Simulation summary

r²SCAN run on U2AsON (P3m1) finished: absolute value of eQV_zz/h at the oxygen nucleus = 0.610 MHz, highest O NQR frequency = 0.171 MHz, nitrogen electric field gradient (V_zz) = -0.76 ×10²¹ V/m², EFG asymmetry parameter η at the N site = 0.19, absolute value of eQV_zz/h at the nitrogen nucleus = 0.376 MHz, highest N NQR frequency = 0.301 MHz
r²SCAN run on BaMg2Cu (Cmcm) finished: absolute value of eQV_zz/h at the magnesium nucleus = 5.33 MHz, highest Mg NQR frequency = 1.52 MHz, copper electric field gradient (V_zz) = 4.47 ×10²¹ V/m², EFG asymmetry parameter η at the Cu site = 0.52, absolute value of eQV_zz/h at the copper nucleus = 23.8 MHz, highest Cu NQR frequency = 12.4 MHz
r2SCAN+rVV10 run on Ca(BF4)2 (R-3) finished: absolute value of eQV_zz/h at the boron nucleus = 0.213 MHz, highest B NQR frequency = 0.107 MHz
r2SCAN+rVV10 run on K2MgTe2 (Ibam, orthorhombic) finished: absolute value of eQV_zz/h at the magnesium nucleus = 1.37 MHz, highest Mg NQR frequency = 0.410 MHz, tellurium electric field gradient (V_zz) = -10.3 ×10²¹ V/m², EFG asymmetry parameter η at the Te site = 0.36
r2SCAN+rVV10 run on C19H13BrO (P-1, triclinic) finished: absolute value of eQV_zz/h at the bromine nucleus = 546 MHz, highest Br NQR frequency = 274 MHz
r²SCAN run on V3Mn2Al2 (R-3m, rhombohedral) finished: absolute value of eQV_zz/h at the aluminum nucleus = 2.63 MHz, highest Al NQR frequency = 0.788 MHz
r2SCAN+U run on CsNpCl6 (R-3m, rhombohedral) finished: absolute value of eQV_zz/h at the chlorine nucleus = 13.8 MHz, highest Cl NQR frequency = 7.10 MHz
r²SCAN run on Ni2Cu2Zn3 (Cmmm) finished: absolute value of eQV_zz/h at the copper nucleus = 10.6 MHz, highest Cu NQR frequency = 5.29 MHz
r²SCAN run on Mg2Pt3In (Cmmm, orthorhombic) finished: absolute value of eQV_zz/h at the indium nucleus = 32.6 MHz, highest In NQR frequency = 5.12 MHz
r²SCAN run on NbNiZn (P-62m, hexagonal) finished: absolute value of eQV_zz/h at the zinc nucleus = 7.15 MHz, highest Zn NQR frequency = 1.92 MHz
r²SCAN run on Ca2Ni15Cu2 (R-3m, rhombohedral) finished: absolute value of eQV_zz/h at the copper nucleus = 11.6 MHz, highest Cu NQR frequency = 5.78 MHz
r²SCAN run on La2NiZrS5 (Cmc21, orthorhombic) finished: absolute value of eQV_zz/h at the zirconium nucleus = 25.9 MHz, highest Zr NQR frequency = 7.01 MHz
r²SCAN run on ScTiCu4ZnAl (P4/mmm) finished: absolute value of eQV_zz/h at the titanium nucleus = 1.83 MHz, highest Ti NQR frequency = 0.392 MHz, copper electric field gradient (V_zz) = 0.37 ×10²¹ V/m², EFG asymmetry parameter η at the Cu site = 0.52, absolute value of eQV_zz/h at the copper nucleus = 1.97 MHz, highest Cu NQR frequency = 1.03 MHz
r2SCAN+U run on CuCoF7 (Imma) finished: absolute value of eQV_zz/h at the cobalt nucleus = 182 MHz, highest Co NQR frequency = 38.8 MHz
r²SCAN run on α-magnesium silver antimonide finished: absolute value of eQV_zz/h at the antimony nucleus = 89.5 MHz, highest Sb NQR frequency = 26.6 MHz
r²SCAN run on Nb2MoFe (P4/mmm, tetragonal) finished: absolute value of eQV_zz/h at the molybdenum nucleus = 1.74 MHz, highest Mo NQR frequency = 0.522 MHz, iron electric field gradient (V_zz) = -1.40 ×10²¹ V/m², EFG asymmetry parameter η at the Fe site = 0.00
r²SCAN run on potassium hexahydroxoplumbate(IV) (R-3, rhombohedral) finished: absolute value of eQV_zz/h at the hydrogen nucleus = 0.246 MHz, highest H NQR frequency = 0.188 MHz
r2SCAN+rVV10 run on Ba2InTiS5 (Cmc21, orthorhombic) finished: absolute value of eQV_zz/h at the titanium nucleus = 36.7 MHz, highest Ti NQR frequency = 7.86 MHz
r²SCAN run on Ni5CuB2 (Immm, orthorhombic) finished: absolute value of eQV_zz/h at the boron nucleus = 0.151 MHz, highest B NQR frequency = 0.084 MHz
r²SCAN run on HfTiInC (P-3m1, trigonal) finished: absolute value of eQV_zz/h at the titanium nucleus = 13.3 MHz, highest Ti NQR frequency = 2.86 MHz, indium electric field gradient (V_zz) = -24.9 ×10²¹ V/m², EFG asymmetry parameter η at the In site = 0.00, absolute value of eQV_zz/h at the indium nucleus = 465 MHz, highest In NQR frequency = 77.5 MHz
r²SCAN run on Ba2(BO3)I (P-3m1) finished: absolute value of eQV_zz/h at the oxygen nucleus = 2.94 MHz, highest O NQR frequency = 0.782 MHz, iodine electric field gradient (V_zz) = 3.61 ×10²¹ V/m², EFG asymmetry parameter η at the I site = 0.00, absolute value of eQV_zz/h at the iodine nucleus = 60.1 MHz, highest I NQR frequency = 18.0 MHz
r²SCAN run on BaPd4In4 (I4/m) finished: absolute value of eQV_zz/h at the palladium nucleus = 130 MHz, highest Pd NQR frequency = 39.0 MHz, indium electric field gradient (V_zz) = 8.13 ×10²¹ V/m², EFG asymmetry parameter η at the In site = 0.08, absolute value of eQV_zz/h at the indium nucleus = 152 MHz, highest In NQR frequency = 25.3 MHz
r2SCAN+rVV10 run on LiLuCl4 (P2/c, monoclinic) finished: absolute value of eQV_zz/h at the lutetium nucleus = 353 MHz, highest Lu NQR frequency = 73.9 MHz
r2SCAN+U run on ZnCoF5 (P21/c, monoclinic) finished: absolute value of eQV_zz/h at the cobalt nucleus = 188 MHz, highest Co NQR frequency = 40.1 MHz
r²SCAN run on Hf3Al3N (Fd-3m, cubic) finished: absolute value of eQV_zz/h at the nitrogen nucleus = 0.172 MHz, highest N NQR frequency = 0.129 MHz
r²SCAN run on Hf6Co2N (P21/c, monoclinic) finished: absolute value of eQV_zz/h at the nitrogen nucleus = 0.506 MHz, highest N NQR frequency = 0.446 MHz
r2SCAN+rVV10 run on C14H12BClN2O2 (C2/m, monoclinic) finished: absolute value of eQV_zz/h at the oxygen nucleus = 5.85 MHz, highest O NQR frequency = 1.75 MHz, nitrogen electric field gradient (V_zz) = -8.24 ×10²¹ V/m², EFG asymmetry parameter η at the N site = 0.18, absolute value of eQV_zz/h at the nitrogen nucleus = 4.07 MHz, highest N NQR frequency = 3.24 MHz
r²SCAN run on Ca2Ni3Sn (R-3m, rhombohedral) finished: absolute value of eQV_zz/h at the nickel nucleus = 5.67 MHz, highest Ni NQR frequency = 3.26 MHz, tin electric field gradient (V_zz) = 0.62 ×10²¹ V/m², EFG asymmetry parameter η at the Sn site = 0.00
r²SCAN run on CaMgZn (P21/c, monoclinic) finished: absolute value of eQV_zz/h at the magnesium nucleus = 5.09 MHz, highest Mg NQR frequency = 1.36 MHz, zinc electric field gradient (V_zz) = -1.71 ×10²¹ V/m², EFG asymmetry parameter η at the Zn site = 0.97, absolute value of eQV_zz/h at the zinc nucleus = 5.04 MHz, highest Zn NQR frequency = 1.34 MHz
r2SCAN+rVV10 run on CsRbCu2ZrSe4 (P2, monoclinic) finished: absolute value of eQV_zz/h at the rubidium nucleus = 6.82 MHz, highest Rb NQR frequency = 3.41 MHz, zirconium electric field gradient (V_zz) = 4.44 ×10²¹ V/m², EFG asymmetry parameter η at the Zr site = 0.02, absolute value of eQV_zz/h at the zirconium nucleus = 18.9 MHz, highest Zr NQR frequency = 5.67 MHz
r²SCAN run on Hf2ZrAg (P4/mmm, tetragonal) finished: absolute value of eQV_zz/h at the zirconium nucleus = 7.43 MHz, highest Zr NQR frequency = 2.23 MHz, silver electric field gradient (V_zz) = -5.78 ×10²¹ V/m², EFG asymmetry parameter η at the Ag site = 0.00
r2SCAN+rVV10 run on K3Bi3US8 (R-3m, rhombohedral) finished: absolute value of eQV_zz/h at the bismuth nucleus = 63.5 MHz, highest Bi NQR frequency = 9.79 MHz